Simulation summary

Crystal & Space group & Theory & Result \\
\hline
Gd3NiAlS7 & P63 & r2SCAN & mean Bader charge (Gd) 1.96 e; mean Bader charge (Ni) 0.81 e; mean Bader charge (Al) 2.36 e; mean Bader charge (S) -1.29 e \\
Al$_3$Hf$_3$Rh$_2$ & P$\bar{6}$2m & r2SCAN & mean Bader charge (Hf) 1.51 e; mean Bader charge (Rh) -2.14 e; mean Bader charge (Al) -0.08 e \\